DFT results

With RPA@r²SCAN, we obtain for fcc Mo a structural energy difference ΔE relative to the bcc phase of 454.8 meV atom⁻¹.